At the r2SCAN meta-GGA level, the (110) surface of Y3GeO7 [C2221] (remark: may be polar) shows a γ_surf of 0.78 J/m².
At the r2SCAN meta-GGA level, the (3 1 1) face of NaTi₄S₈ [F-43m] shows a γ_surf of 0.39 J/m².